[DFT (r2SCAN)] TiNbNiAu (No. 99): R(450 nm) = 59 %, R(550 nm) = 58 %, R(633 nm) = 59 %, R(650 nm) = 59 %
[r2SCAN+U] CrRuO4 (I41md): R(450 nm) = 22 %, R(550 nm) = 23 %, R(633 nm) = 31 %, R(650 nm) = 33 %
[DFT (r2SCAN)] Ni7Si3 (No. 12): R(450 nm) = 49 %, R(550 nm) = 54 %, R(633 nm) = 58 %, R(650 nm) = 58 %
[DFT (r2SCAN)] PdInSn (No. 216): R(450 nm) = 76 %, R(550 nm) = 64 %, R(633 nm) = 55 %, R(650 nm) = 53 %
[DFT (r2SCAN)] Ti3Zn2In (No. 123): R(450 nm) = 51 %, R(550 nm) = 51 %, R(633 nm) = 53 %, R(650 nm) = 53 %
[r2SCAN+rVV10] BaPtBi (Imma): R(450 nm) = 44 %, R(550 nm) = 45 %, R(633 nm) = 45 %, R(650 nm) = 44 %
[DFT (r2SCAN)] SrAg6Zn6 (No. 71): R(450 nm) = 71 %, R(550 nm) = 77 %, R(633 nm) = 80 %, R(650 nm) = 80 %
[DFT (r2SCAN)] Sr2MgIr3As4 (No. 115): R(450 nm) = 28 %, R(550 nm) = 38 %, R(633 nm) = 48 %, R(650 nm) = 50 %
[DFT (r2SCAN)] Ca3YS4 (No. 65): R(450 nm) = 10 %, R(550 nm) = 6 %, R(633 nm) = 3 %, R(650 nm) = 2 %
[DFT (r2SCAN)] ZrNiRhCu (No. 47): R(450 nm) = 62 %, R(550 nm) = 64 %, R(633 nm) = 63 %, R(650 nm) = 63 %
[DFT (r2SCAN)] CaZr4Ru5 (No. 123): R(450 nm) = 47 %, R(550 nm) = 43 %, R(633 nm) = 50 %, R(650 nm) = 52 %
[DFT (r2SCAN)] BaRhIn2 (No. 63): R(450 nm) = 45 %, R(550 nm) = 48 %, R(633 nm) = 53 %, R(650 nm) = 54 %
[DFT (r2SCAN)] Mg6Ni16Ge7 (No. 225): R(450 nm) = 44 %, R(550 nm) = 55 %, R(633 nm) = 64 %, R(650 nm) = 65 %
[DFT (r2SCAN)] Nb3Ni2 (No. 139): R(450 nm) = 57 %, R(550 nm) = 60 %, R(633 nm) = 58 %, R(650 nm) = 58 %
[DFT (r2SCAN)] Hf3Nb3Al2 (No. 47): R(450 nm) = 55 %, R(550 nm) = 56 %, R(633 nm) = 57 %, R(650 nm) = 57 %
[DFT (r2SCAN)] Cr2Co3Ir3 (No. 187): R(450 nm) = 64 %, R(550 nm) = 68 %, R(633 nm) = 67 %, R(650 nm) = 67 %